* Ti2FeBe (Fm-3m): PBE cell volume V (Z = 4) 206.9 Å³, volume per atom 12.93 Å³
* GaSb: PET-OMat-S (machine-learned potential) cell volume V (Z = 4) 240.2 Å³
* Ca2OCl2 (P-3m1): MACE-MPA-0+D3(BJ) (machine-learned potential) cell volume V 103.5 Å³, number of atoms in the cell 5
* Fe4PdAl5 (P4/mmm): PBEsol cell volume V 119.8 Å³, number of atoms in the cell 10, volume per atom 11.98 Å³